Calculated properties

Ag2ZnGa in I-4m2
functional: GGA-PBEsol
unit cell volume (Z = 2): 126.5 Å³
volume per atom: 15.81 Å³

rock-salt TiC
functional: GFN1-xTB (tight binding)
volume of the conventional unit cell: 78.38 Å³
number of formula units Z: 4

NbNaO2 in P6_3/mmc
functional: r2SCAN+rVV10
unit cell volume: 86.32 Å³
number of atoms in the cell: 8

ZnMgSe2 in R-3m
functional: MACE-MPA-0 (machine-learned potential)
cell volume (hexagonal axes): 240.6 Å³
number of formula units Z: 3
volume per atom: 20.05 Å³